First-principles data

| Compound | Space group | Theory | B0 [GPa] |
|---|---|---|---|
| Y11PaTa3MoO28 | P2 | r²SCAN | 159 |
| Hf2Se | P63/mmc | r²SCAN | 124 |
| Zn2AuLa3 | P4/mmm, tetragonal | r²SCAN | 56 |
| NiGe | C2/m, monoclinic | r²SCAN | 151 |
| Y10Ga3Sb3 | P-62m | r²SCAN | 66 |
| MgIn2Te4 | R-3m | r²SCAN+rVV10 | 28 |
| CrMnO3 | P-1, triclinic | r²SCAN+U | 202 |
| Bi3Te2Se | P-3m1, trigonal | r²SCAN+rVV10 | 34 |
| Ge2SnTe2S2 | Cm, monoclinic | r²SCAN | 29 |
| SnZn2Pt2 | P-3m1, trigonal | PBEsol | 141 |
| ZnAgCoLa2 | P4/mmm, tetragonal | r²SCAN | 57 |
| MnCrSe4 | P2/m | r²SCAN+rVV10 | 45 |